{"compound": "SrTiO3", "space_group": "P4mm", "method": "r2SCAN+rVV10", "conventional cell volume [Å³]": 59.24, "number of formula units Z": 1}
{"compound": "LiVS2", "space_group": "P31m", "method": "r2SCAN+rVV10", "conventional cell volume [Å³]": 186.4, "number of formula units Z": 3}
{"compound": "Tl2NiH4", "space_group": "I4/mmm", "method": "PET-OMat-S (machine-learned potential)", "conventional cell volume (Z = 2) [Å³]": 209.9, "volume per atom [Å³]": 15.00}
{"compound": "Ga2AlN2As", "space_group": "P3m1", "method": "SG4", "conventional cell volume (12 atoms) [Å³]": 170.1, "volume per atom [Å³]": 14.17}
{"compound": "Hg3Zn2S5", "space_group": "R3m", "method": "DFT-HSE06", "conventional cell volume (hexagonal axes) [Å³]": 705.7, "number of formula units Z": 3}
{"compound": "BaIn4Se7", "space_group": "Pmn21", "method": "DFT-HSE06", "conventional cell volume (Z = 2) [Å³]": 762.0}
{"compound": "V3NiSb4", "space_group": "Pma2", "method": "DFT-r2SCAN", "conventional cell volume [Å³]": 320.2, "number of formula units Z": 2}
{"compound": "PbSn3Se4", "space_group": "Pm-3m", "method": "r2SCAN+rVV10", "conventional cell volume (8 atoms) [Å³]": 219.0}
{"compound": "KBiTe2", "space_group": "R-3m", "method": "DFT-r2SCAN", "conventional cell volume (hexagonal axes, 12 atoms) [Å³]": 446.8, "volume per atom [Å³]": 37.23}
{"compound": "Hg2GeSe4", "space_group": "I-4", "method": "r2SCAN+rVV10", "conventional cell volume [Å³]": 369.7, "number of formula units Z": 2}
{"compound": "ilmenite-type LiNbO3", "space_group": "R-3", "method": "SevenNet-0+D3(BJ) (machine-learned potential)", "conventional cell volume (hexagonal axes) [Å³]": 336.7, "number of formula units Z": 6, "volume per atom [Å³]": 11.22}
{"compound": "WO2", "space_group": "P21/c", "method": "DFT-r2SCAN", "conventional cell volume (Z = 4) [Å³]": 119.2}
{"compound": "MgSnN2", "space_group": "Pna21", "method": "DFT-HSE06", "conventional cell volume (Z = 4) [Å³]": 221.3}
{"compound": "Zr2PtPdSi2", "space_group": "Pmn21", "method": "PET-OMAD-S (machine-learned potential)", "conventional cell volume (12 atoms) [Å³]": 192.5}
{"compound": "EuPtGa4", "space_group": "P21/m", "method": "PBE+U", "conventional cell volume (Z = 2) [Å³]": 236.9}
{"compound": "ScCoAl5", "space_group": "P4/mmm", "method": "r2SCAN-L", "conventional cell volume (Z = 1) [Å³]": 110.6}